DFT results

Ca2Co4B4ON (space group Cmmm), +2.4% uniaxial strain along [100], other dimensions held
functional: r²SCAN+rVV10
density of states N(E) averaged over approximately EF ± 0.4 eV: 0.515 states/eV per atom
elastic strain energy: 6.519 meV atom⁻¹
tension-positive uniaxial stress: 8.161 GPa

LaRh6Sn4 (space group P-6m2)
functional: r²SCAN+SOC
density of states N(E) averaged over approximately EF ± 0.4 eV: 0.462 states/eV per atom

Hf2TiTe6, neutral hafnium vacancy defect in a sheet, supercell of 27 atoms
functional: HSE06
work function: 5.49 eV

ZrOSe (space group P4/nmm)
functional: r²SCAN
average Zr Bader charge: 2.38 e
average O Bader charge: -1.34 e
average Se Bader charge: -1.04 e